First-principles data

[r2SCAN] ScZr₂Rh (I4/mmm): Sc 3d electron count per atom (filled states) = 1.7, EF-referenced center of mass of the occupied Sc 3d partial DOS = -1.80 eV, Zr 4d electron count per atom (filled states) = 3.1, EF-referenced center of mass of the occupied Zr 4d partial DOS = -1.44 eV, Rh 4d electron count per atom (filled states) = 8.4, EF-referenced center of mass of the occupied Rh 4d partial DOS = -2.94 eV
[r2SCAN] PdV₂S₅ (C2/m): Pd 4d electron count per atom (filled states) = 8.9, EF-referenced center of mass of the occupied Pd 4d partial DOS = -3.16 eV, V 3d electron count per atom (filled states) = 3.8, EF-referenced center of mass of the occupied V 3d partial DOS = -2.66 eV, S 3p electron count per atom (filled states) = 4.4, EF-referenced center of mass of the occupied S 3p partial DOS = -3.59 eV
[r2SCAN] LaNi9In2 (P4/mbm): La 5d electron count per atom (filled states) = 2.5, EF-referenced center of mass of the occupied La 5d partial DOS = -2.83 eV, La 4f electron count per atom (filled states) = 0.2, EF-referenced center of mass of the occupied La 4f partial DOS = -1.77 eV, Ni 3d electron count per atom (filled states) = 8.8, EF-referenced center of mass of the occupied Ni 3d partial DOS = -2.03 eV
[r2SCAN] Gd₃NiPdAgIn₃ (P6̄): Pd 4d electron count per atom (filled states) = 9.2, EF-referenced center of mass of the occupied Pd 4d partial DOS = -3.51 eV, Ag 4d electron count per atom (filled states) = 9.7, EF-referenced center of mass of the occupied Ag 4d partial DOS = -5.40 eV, In 5s electron count per atom (filled states) = 1.2, EF-referenced center of mass of the occupied In 5s partial DOS = -5.75 eV
[r2SCAN] LaCuGa (P6₃/mmc): La 5d electron count per atom (filled states) = 2.1, EF-referenced center of mass of the occupied La 5d partial DOS = -2.12 eV, La 4f electron count per atom (filled states) = 0.2, EF-referenced center of mass of the occupied La 4f partial DOS = -1.33 eV, Cu 3d electron count per atom (filled states) = 9.7, EF-referenced center of mass of the occupied Cu 3d partial DOS = -3.07 eV
[r2SCAN] Hf₃Pd₂AuAl₃ (P6̄2m): Al 3p electron count per atom (filled states) = 2.5, EF-referenced center of mass of the occupied Al 3p partial DOS = -3.27 eV
[r2SCAN] NbOsB (Pbam): Nb 4d electron count per atom (filled states) = 4.1, EF-referenced center of mass of the occupied Nb 4d partial DOS = -3.81 eV, Os 5d electron count per atom (filled states) = 6.9, EF-referenced center of mass of the occupied Os 5d partial DOS = -3.81 eV, B 2p electron count per atom (filled states) = 2.5, EF-referenced center of mass of the occupied B 2p partial DOS = -5.05 eV
[r2SCAN] Tl3NbF8 (P63mc): Tl 6s electron count per atom (filled states) = 1.9, occupied Tl 6s band center relative to the valence band maximum = -1.79 eV, Tl 6p electron count per atom (filled states) = 0.4, occupied Tl 6p band center relative to the valence band maximum = -3.17 eV, Nb 4d electron count per atom (filled states) = 2.2, occupied Nb 4d band center relative to the valence band maximum = -5.28 eV
[r2SCAN] RbIn3Cr2O8(OH)6 (R-3m): Cr 3d electron count per atom (filled states) = 3.9, occupied Cr 3d band center relative to the valence band maximum = -3.57 eV, O 2p electron count per atom (filled states) = 4.8, occupied O 2p band center relative to the valence band maximum = -2.19 eV, H 1s electron count per atom (filled states) = 0.3, occupied H 1s band center relative to the valence band maximum = -5.21 eV
[r²SCAN+U] In₂CrSbO₈ (Cmmm): Sb 5s electron count per atom (filled states) = 0.7, occupied Sb 5s band center relative to the valence band maximum = -8.03 eV, Sb 5p electron count per atom (filled states) = 1.0, occupied Sb 5p band center relative to the valence band maximum = -4.64 eV, O 2p electron count per atom (filled states) = 4.9, occupied O 2p band center relative to the valence band maximum = -2.57 eV
[r2SCAN] La₂Ni₃CuGe₄ (P4̄m2): La 5d electron count per atom (filled states) = 2.3, EF-referenced center of mass of the occupied La 5d partial DOS = -2.77 eV, La 4f electron count per atom (filled states) = 0.2, EF-referenced center of mass of the occupied La 4f partial DOS = -1.85 eV, Ni 3d electron count per atom (filled states) = 8.9, EF-referenced center of mass of the occupied Ni 3d partial DOS = -1.95 eV
[r2SCAN] MnAu2Zn3 (Cmmm): Mn 3d electron count per atom (filled states) = 5.7, EF-referenced center of mass of the occupied Mn 3d partial DOS = -3.45 eV, Au 5d electron count per atom (filled states) = 9.7, EF-referenced center of mass of the occupied Au 5d partial DOS = -5.43 eV, Zn 3d electron count per atom (filled states) = 10, EF-referenced center of mass of the occupied Zn 3d partial DOS = -7.94 eV
[r²SCAN+rVV10] C₁₈H₂₂MgO₁₄ (P1̄): H 1s electron count per atom (filled states) = 0.5, occupied H 1s band center relative to the valence band maximum = -6.45 eV, C 2p electron count per atom (filled states) = 2.6, occupied C 2p band center relative to the valence band maximum = -5.08 eV, O 2p electron count per atom (filled states) = 4.8, occupied O 2p band center relative to the valence band maximum = -4.26 eV
[r²SCAN+rVV10] C₁₈H₁₃N₃O₃ (P1̄): C 2p electron count per atom (filled states) = 2.7, occupied C 2p band center relative to the valence band maximum = -5.32 eV, H 1s electron count per atom (filled states) = 0.7, occupied H 1s band center relative to the valence band maximum = -6.43 eV, O 2p electron count per atom (filled states) = 4.4, occupied O 2p band center relative to the valence band maximum = -4.63 eV
[r²SCAN+U] PbGaPuO₅ (C2/c): Ga 4p electron count per atom (filled states) = 0.8, occupied Ga 4p band center relative to the valence band maximum = -3.59 eV, Pu 6d electron count per atom (filled states) = 1.5, occupied Pu 6d band center relative to the valence band maximum = -3.73 eV, Pu 5f electron count per atom (filled states) = 4.6, occupied Pu 5f band center relative to the valence band maximum = -1.91 eV
[r²SCAN+U] Mn₂Ge₃O₈ (C2/m): O 2p electron count per atom (filled states) = 5.1, occupied O 2p band center relative to the valence band maximum = -4.01 eV